DFT results

tetragonal BaLuCuFeO5 (P4mm, tetragonal) | r²SCAN+U | energy above the convex hull 2 meV/atom | volumetric mass density 7.43 g/cm3